Computed values

1. tetragonal H2O (I4_1/amd, #141): r²SCAN+rVV10 cell volume 146.2 Å³, number of formula units Z 8, volume per atom 6.090 Å³
2. In5Bi2Te (Cm): r²SCAN+rVV10 unit cell volume 464.0 Å³, number of atoms in the cell 16
3. MgCu2-type YFe2: PBE+D3 unit cell volume 368.4 Å³, number of formula units Z 8, volume per atom 15.35 Å³
4. rhombohedral K4MgBr6 (R-3c, #167): r2SCAN unit cell volume (hexagonal axes, 66 atoms) 2161 Å³, volume per atom 32.74 Å³
5. orthorhombic SrPdNiGa5 (Imm2, #44): PBEsol conventional cell volume (Z = 2) 284.7 Å³
6. hexagonal BaSrCrRuO6 (P6_3mc, #186): r2SCAN cell volume 256.4 Å³, number of atoms in the cell 20, volume per atom 12.82 Å³
7. Ru2CuZn9 (P4/mmm): r2SCAN unit cell volume 160.3 Å³, number of atoms in the cell 12
8. La3GaO (Pm-3m): SevenNet-l3i5 (machine-learned potential) volume of the conventional unit cell 128.6 Å³, number of atoms in the cell 5
9. rhombohedral HfSn3S8 (R-3m, #166): PBEsol cell volume V (hexagonal axes, Z = 3) 829.2 Å³
10. hexagonal Si11C13 (P6_3cm, #185): HSE06 conventional cell volume (Z = 2) 473.8 Å³
11. monoclinic AuSn (P2_1/m, #11): r2SCAN unit-cell volume (Z = 2) 88.52 Å³, volume per atom 22.13 Å³
12. monoclinic ZrTa2C3 (P2_1/m, #11): r2SCAN unit cell volume 140.1 Å³, number of formula units Z 2